Calculated properties

* GaTeSe2 [#1]: r²SCAN+rVV10 convex hull distance ΔE_hull 98 meV per atom, cohesive energy of the solid 3.08 eV/atom, density ρ 4.96 g/cm^3, formation energy per atom including spin-orbit coupling -0.346 eV/atom
* KGe(CO3)(PO4) [#4]: DFT (r2SCAN) convex hull distance ΔE_hull 12 meV per atom, cohesive energy of the solid 5.22 eV/atom, density ρ 3.15 g/cm^3
* Na2CdOTe [#123]: DFT (r2SCAN) convex hull distance ΔE_hull 39 meV per atom, cohesive energy of the solid 2.81 eV/atom, density ρ 5.19 g/cm^3, formation energy per atom including spin-orbit coupling -1.137 eV/atom
* RbH2BrF8 [#12]: DFT (r2SCAN) convex hull distance ΔE_hull 39 meV per atom, cohesive energy of the solid 2.72 eV/atom, density ρ 2.87 g/cm^3
* Rb2CeCl8 [#12]: r²SCAN+rVV10 convex hull distance ΔE_hull 50 meV per atom, cohesive energy of the solid 3.43 eV/atom, density ρ 2.78 g/cm^3
* Ba3BiP [#62]: r²SCAN+rVV10 convex hull distance ΔE_hull 0.0 meV per atom, cohesive energy of the solid 3.78 eV/atom, density ρ 5.01 g/cm^3, formation energy per atom including spin-orbit coupling -1.217 eV/atom
* K3Na2TlBr6 [#12]: r²SCAN+rVV10 convex hull distance ΔE_hull 26 meV per atom, cohesive energy of the solid 3.08 eV/atom, density ρ 3.65 g/cm^3, formation energy per atom including spin-orbit coupling -1.706 eV/atom
* RaAl2As2O7 [#155]: DFT (r2SCAN) convex hull distance ΔE_hull 0.0 meV per atom, cohesive energy of the solid 5.39 eV/atom, density ρ 4.44 g/cm^3, formation energy per atom including spin-orbit coupling -2.529 eV/atom
* GdHTe [#187]: DFT (r2SCAN) convex hull distance ΔE_hull 0.0 meV per atom, cohesive energy of the solid 4.21 eV/atom, density ρ 7.86 g/cm^3, formation energy per atom including spin-orbit coupling -1.328 eV/atom
* Si2Te2I [P-1]: r²SCAN+rVV10 convex hull distance ΔE_hull 37 meV per atom, cohesive energy of the solid 3.35 eV/atom, density ρ 4.10 g/cm^3, formation energy per atom including spin-orbit coupling -0.124 eV/atom
* ErHO [#216]: DFT (r2SCAN) (remark: 4f levels left out) convex hull distance ΔE_hull 0.0 meV per atom, density ρ 8.71 g/cm^3
* CaMnO2Cl [#12]: r²SCAN+U convex hull distance ΔE_hull 13 meV per atom, density ρ 3.33 g/cm^3
* Cu2CoSiS4 [#121]: DFT (r2SCAN) convex hull distance ΔE_hull 0.0 meV per atom, cohesive energy of the solid 4.19 eV/atom, density ρ 4.04 g/cm^3 [experimental value: density = 3.96 g/cm³ (tetragonal, calculated from X-ray cell)]
* Mn3Sb2O4Br4 [#64]: r²SCAN+U+rVV10 convex hull distance ΔE_hull 23 meV per atom, density ρ 4.46 g/cm^3, formation energy per atom including spin-orbit coupling -1.460 eV/atom
* FrKH4 [#1]: DFT (r2SCAN) convex hull distance ΔE_hull 47 meV per atom, density ρ 3.25 g/cm^3, formation energy per atom including spin-orbit coupling -0.114 eV/atom
* C18H22Cl4N6O4Pt [#2]: r²SCAN+rVV10 convex hull distance ΔE_hull 342 meV per atom, cohesive energy of the solid 4.59 eV/atom, density ρ 2.12 g/cm^3, formation energy per atom including spin-orbit coupling -0.194 eV/atom
* TlAgFeCl5 [#15]: r²SCAN+U+rVV10 convex hull distance ΔE_hull 33 meV per atom, density ρ 4.11 g/cm^3, formation energy per atom including spin-orbit coupling -0.938 eV/atom
* Li5AtCl4 [P3m1]: DFT (r2SCAN) convex hull distance ΔE_hull 39 meV per atom, density ρ 2.75 g/cm^3, formation energy per atom including spin-orbit coupling -1.827 eV/atom
* SrAg2O2 [#141]: DFT (r2SCAN) convex hull distance ΔE_hull 49 meV per atom, cohesive energy of the solid 3.92 eV/atom, density ρ 6.68 g/cm^3
* NaCe2TaO6 [#14]: r²SCAN+U convex hull distance ΔE_hull 13 meV per atom, density ρ 7.03 g/cm^3
* K3InW2O9 [#164]: DFT (r2SCAN) convex hull distance ΔE_hull 25 meV per atom, cohesive energy of the solid 5.37 eV/atom, density ρ 6.40 g/cm^3, formation energy per atom including spin-orbit coupling -2.261 eV/atom
* K6Au2I3Cl [#12]: r²SCAN+rVV10 convex hull distance ΔE_hull 58 meV per atom, cohesive energy of the solid 2.83 eV/atom, density ρ 3.78 g/cm^3, formation energy per atom including spin-orbit coupling -1.229 eV/atom
* Bi3SnO7 [#20]: DFT (r2SCAN) convex hull distance ΔE_hull 67 meV per atom, cohesive energy of the solid 4.07 eV/atom, density ρ 8.85 g/cm^3, formation energy per atom including spin-orbit coupling -1.210 eV/atom
* CsUH2Cl8 [#2]: r²SCAN+rVV10 convex hull distance ΔE_hull 0.0 meV per atom, cohesive energy of the solid 3.49 eV/atom, density ρ 3.42 g/cm^3, formation energy per atom including spin-orbit coupling -1.674 eV/atom
* FrCeS2 [#194]: r²SCAN+rVV10 convex hull distance ΔE_hull 0.0 meV per atom, density ρ 5.50 g/cm^3, formation energy per atom including spin-orbit coupling -2.087 eV/atom
* C8H12CuN18O6 [#2]: r²SCAN+rVV10 convex hull distance ΔE_hull 432 meV per atom, cohesive energy of the solid 4.42 eV/atom, density ρ 2.02 g/cm^3
* BiGaWO6 [P-31c]: DFT (r2SCAN) convex hull distance ΔE_hull 57 meV per atom, cohesive energy of the solid 5.31 eV/atom, density ρ 8.13 g/cm^3, formation energy per atom including spin-orbit coupling -1.895 eV/atom
* RbSi [P-43n]: DFT (r2SCAN) convex hull distance ΔE_hull 0.0 meV per atom, cohesive energy of the solid 2.84 eV/atom, density ρ 2.69 g/cm^3
* CsMgSbS3 [#11]: r²SCAN+rVV10 convex hull distance ΔE_hull 83 meV per atom, cohesive energy of the solid 3.52 eV/atom, density ρ 3.35 g/cm^3, formation energy per atom including spin-orbit coupling -1.076 eV/atom
* Sr8Ag [#139]: DFT (r2SCAN) convex hull distance ΔE_hull 108 meV per atom, cohesive energy of the solid 1.87 eV/atom, density ρ 3.02 g/cm^3
* Sr2Co2O5 [C2]: r²SCAN+U convex hull distance ΔE_hull 58 meV per atom, density ρ 4.95 g/cm^3
* Rb2Li3Cl5 [Immm]: DFT (r2SCAN) convex hull distance ΔE_hull 40 meV per atom, cohesive energy of the solid 3.37 eV/atom, density ρ 2.47 g/cm^3